DFT results

[DFT (r2SCAN)] Tl7NbSe2 in #187: unit cell volume (10 atoms) = 278.9 Å³, volume per atom = 27.89 Å³
[DFT (r2SCAN)] Au2Ga2SiO4 in R-3: unit cell volume (hexagonal axes) = 906.1 Å³, number of formula units Z = 6, volume per atom = 16.78 Å³
[DFT (r2SCAN)] PbTeBr6 in R-3: unit-cell volume (hexagonal axes) = 829.0 Å³, number of atoms in the cell = 24
[DFT (r2SCAN)] TiTm2O5 in #62: unit cell volume (Z = 4) = 409.6 Å³
[r2SCAN+rVV10] Sn7Mn2Cd7Ag16Te24S6I2 in #8: unit cell volume = 4004 Å³, number of atoms in the cell = 128
[r2SCAN+rVV10] Ba2Ir in P-3m1: unit cell volume (3 atoms) = 127.0 Å³, volume per atom = 42.34 Å³
[DFT (PBEsol)] GaIn5P5As in #25: cell volume (12 atoms) = 298.7 Å³, volume per atom = 24.89 Å³
[DFT (r2SCAN)] AgMgY in #189: unit cell volume = 211.4 Å³, number of atoms in the cell = 9, volume per atom = 23.49 Å³
[PET-OMAD-S (machine-learned potential)] SnSi5C3Ge3 in P3m1: volume of the conventional unit cell (Z = 1) = 194.3 Å³
[optB88-vdW] WSTe in P63mc: cell volume (Z = 2) = 133.3 Å³
[DFT (r2SCAN)] Ni4Pt3 in #166: conventional cell volume (hexagonal axes, 21 atoms) = 274.0 Å³
[MACE-MPA-0 (machine-learned potential)] CaScSe2 in P4/mmm: conventional cell volume (4 atoms) = 92.91 Å³, volume per atom = 23.23 Å³